With DFT-r2SCAN, we obtain for Ca3Zr4As3 (#229) (remark: the magnetic order is undecided) a magnetic moment per formula unit of 0.00 μB.
Calculations on BeB2ON2 (#36) with DFT-r2SCAN yield a total spin moment of 0.00 μB per formula unit.
With DFT-r2SCAN, we obtain for NaEuB12 (#225) a M_tot of 0.00 μB per formula unit.
With DFT-r2SCAN, we obtain for EuZr6WO16 (#119) (remark: the magnetic order is undecided) a net magnetic moment of 5.83 μB/formula unit.